The Mössbauer signal from 99Ru nuclei in IrMgRuSb (F-43m, no. 216) was studied in r2SCAN meta-GGA, where its Ru Mössbauer shift δ (w.r.t. Ru metal) equals -0.79 mm/s and its Ru quadrupole interaction eQV_zz equals 0.00 mm/s.